Calculated properties

r2SCAN+rVV10 predicts that Fm-3m AgBr(111) on P21/c GeS2(001) has an ideal work of separation of 0.35 J/m^2, a minimum distance across the interface d_min of 2.51 Å and an interface dipole of 1.14 eV. r2SCAN+rVV10 gives Pnma PtSi(101) on I4mm BaSrTi2O6(100) [perovskite (110)] (remark: this method failed a lab check: work of separation) an ideal work of separation of 1.24 J/m^2. r2SCAN+rVV10 predicts that a P6_3mc ZnO(11-20)/I4_1/a SrWO4(001) stack has an ideal work of separation of 1.36 J/m^2, a minimum distance across the interface d_min of 2.00 Å and an interface dipole of 0.10 eV. r2SCAN+rVV10 gives R-3m Bi(0001) on P4/mmm FePt(101) an ideal work of separation of 1.54 J/m^2, a minimum distance across the interface d_min of 2.76 Å and a work function of Bi minus that of FePt of -0.46 eV. r2SCAN+rVV10 gives an I4/mcm Zr2Si(101)/Pm-3m YB6(110) stack an ideal work of separation of 3.59 J/m^2, a minimum distance across the interface d_min of 1.89 Å and a work function of Zr2Si minus that of YB6 of -2.11 eV. r2SCAN+rVV10 predicts that P-4m2 InGaP2(100) [zincblende (110)] on Pm-3m Ca3SnO(110) has an ideal work of separation of 1.17 J/m^2, a minimum distance across the interface d_min of 2.69 Å and an interface dipole of 1.94 eV. r2SCAN+rVV10 gives an I4_1/amd TbPO4(100)/I-42d AgGaTe2(101) stack an ideal work of separation of 0.40 J/m^2, a minimum distance across the interface d_min of 1.98 Å and an interface dipole of -0.14 eV. r2SCAN+rVV10 gives a P-3m1 CaCd2P2(10-11)/P-3m1 BaMg2Sb2(0001) stack, fit 2 an ideal work of separation of 0.889 J/m^2, a minimum distance across the interface d_min of 2.46 Å and an interface dipole of -0.0496 eV. r2SCAN+rVV10 predicts that the Al2O3(100) (β-gallia type)/Cu(001) interface (remark: this method failed a lab check: a work of adhesion's change between two substrates) has an ideal work of separation of 0.62 J/m^2, a min(W_sep, 2γ_metal) of 0.62 J/m^2 and a contact angle (CA) of 134 °. In experiments on Cu on Al2O3, the work of adhesion is 0.49 J/m² (liquid metal, sessile drop). r2SCAN+rVV10 predicts that a P6_3/mmc MnTe(10-10)/F-43m AlSb(110) stack has an ideal work of separation of 0.53 J/m^2, a minimum distance across the interface d_min of 2.63 Å and an interface dipole of 0.34 eV. r2SCAN+rVV10 predicts that the caesium chloride-structured RuSi(110)/Re(0001) interface has an ideal work of separation of 4.70 J/m^2, a min(W_sep, 2γ_metal) of 4.70 J/m^2, a contact angle (CA) of 62 ° and an equilibrium interfacial distance d_0 of 2.13 Å. r2SCAN+rVV10 predicts that a F-43m SiGe(110)/Pm-3m KNiF3(110) stack has an ideal work of separation of 1.29 J/m^2, a minimum distance across the interface d_min of 1.73 Å and an interface dipole of 0.51 eV. r2SCAN+rVV10 gives a P6_3/mmc Cd(0001)/Fm-3m Al(111) stack an ideal work of separation of 1.02 J/m^2, a minimum distance across the interface d_min of 2.91 Å and a work function of Cd minus that of Al of -0.242 eV. r2SCAN+rVV10 gives a P6_3mc CdSe(10-10)/Fm-3m PbSe(100) stack, fit 3 an ideal work of separation of 0.400 J/m^2, a minimum distance across the interface d_min of 2.78 Å and an interface dipole of 0.692 eV. r2SCAN+rVV10 predicts that an I4/mcm RbN3(001)/P-4m2 HgCdTe2(001) [zincblende (100)] stack has an ideal work of separation of 0.29 J/m^2, a minimum distance across the interface d_min of 2.74 Å and an interface dipole of -0.28 eV.